Simulation summary

PBEsol gives cubic TaMoW2 intermetallic (#225) a unit cell volume of 256.2 Å³ and a number of formula units Z of 4. AM05 gives Heusler Rh2MnSn (#225) a unit cell volume of 236.5 Å³ and a number of atoms in the cell of 16. r²SCAN gives tetragonal Y2Zn7Ga intermetallic (#115) a unit cell volume of 177.1 Å³ and a number of formula units Z of 1. r²SCAN+rVV10 predicts that trigonal potassium uranium selenide (K4U3Se9) (#150) has a unit cell volume (Z = 3) of 1520 Å³.